DFT results

Sn$_7$Ni$_2$Nd$_3$ in Cmmm, #65 was studied in r2SCAN, with independent particles, where its film k at 193 nm equals 2.33 and its real part of the film's complex refractive index at 193 nm equals 1.07.
Within r2SCAN+rVV10 with the gap of HSE06, with independent particles, Pb10Hf3Sn7O30 in R3 is found to have a film k at 193 nm of 1.34 and a real part of the film's complex refractive index at 193 nm of 2.87.
Within r2SCAN+rVV10, with independent particles, Tm5Pt2 in C2/c is found to have a film k at 193 nm of 1.80, a real part of the film's complex refractive index at 193 nm of 1.34 and a thickness giving an optical density (OD) of 3 at a wavelength of 193 nm of 61 nm.
SnMgO$_3$ in Pnma, #62 was studied in r2SCAN with the gap of HSE06, with independent particles, where its film k at 193 nm equals 0.32 and its real part of the film's complex refractive index at 193 nm equals 2.14.